Simulation summary

r2SCAN run on Y2InN [Cmcm, no. 63] finished: magnetization M = 0.15 μB/atom
r²SCAN+rVV10 run on Sr6Te5Se [C2/m, no. 12], at 300 K finished: phononic part of the thermal conductivity = 6.1 W/mK, lattice thermal conductivity without isotope scattering = 6.2 W/mK, polycrystalline lattice thermal conductivity (100 nm grain size) = 4.0 W/mK, thermal diffusivity of the lattice = 5.4 mm²/s, isochoric heat capacity per unit volume = 1.13 MJ/(m³ K), heat-capacity-weighted anharmonic phonon linewidth as a percentage of frequency = 0.94
r2SCAN run on Nd3FeGaSe7 [P63], (11-20) surface, ending in Nd over Nd and Se (remark: 4f levels left out) finished: tensile surface stress τ averaged over in-plane directions = 0.5 N/m
r²SCAN+rVV10 run on Fr2K3H5 [C2/m] finished: E above hull = 16 meV/atom, mass per unit volume = 3.54 g/cm3, formation energy per atom including spin-orbit coupling = -0.262 eV per atom
r2SCAN run on NbNi3Zn2 [P4/mmm, no. 123] finished: size of the Zn NMR quadrupolar coupling CQ = 0.674 MHz, highest nuclear quadrupole resonance frequency of zinc = 0.202 MHz
r²SCAN+rVV10 run on Ag4Br3Cl2 [C2/c, no. 15] finished: ħω_p = 1.74 eV, vF,rms = 1.82 ×10⁵ m/s, product of electrical resistivity ρ and carrier mean free path λ = 31.8 ×10⁻¹⁶ Ω m², ωp,min = 0.67 eV, max. plasma freq. = 2.33 eV, ρ0λ along the best axis = 19.8 ×10⁻¹⁶ Ω m²
PBEsol run on Fe6Co3Pt4Ni3 [Cmmm, no. 65], Cr(Fe) center (next to 2 Co, 4 Fe, 2 Ni and 4 Pt), 1 in 12 (remark: doubtful) finished: density of electronic states g(E) within roughly 0.4 eV on either side of the Fermi level = 0.912 states/eV per atom, near-EF spin polarization = -33.53 %, total spin moment per cell = 43.26 Bohr magnetons, maximum local spin moment = 2.799 Bohr magnetons
r2SCAN run on Zr2Fe3Rh [P63/mmc, no. 194] finished: CIE 1976 lightness = 82, color coordinate a* = 1, CIELAB b* = 0.00, C* = 1
r2SCAN run on Ca6Sn2O [P-3m1] finished: occupation n_5s per Sn atom = 1.7, normalized first moment of the occupied Sn 5s projected density of states about the VBM = -7.12 eV, occupation n_5p per Sn atom = 4.5, normalized first moment of the occupied Sn 5p projected density of states about the VBM = -1.70 eV, occupation n_2p per O atom = 5.4, normalized first moment of the occupied O 2p projected density of states about the VBM = -5.07 eV
HSE06 run on Fr2Ag2HfSe4 [C2, no. 5], Hg(Ag) center (site 1 of 2), 1 in 8 finished: calculated largest gap near EF = 1.296 eV, calculated electronic gap between occupied and empty levels = 0.423 eV, total spin moment per cell = 1 Bohr magnetons, maximum local spin moment = 0.217 Bohr magnetons
r2SCAN run on URu2Si2 [I4/mmm, no. 139] finished: electronic density of states N(EF) with SO coupling = 0.57 per eV per atom
r2SCAN run on Ti4TaC4 [I4/m, no. 87], (101) slab, terminated by Ti over C and Ti finished: displacement of surface titanium atoms away from the middle of the slab = -0.14 Å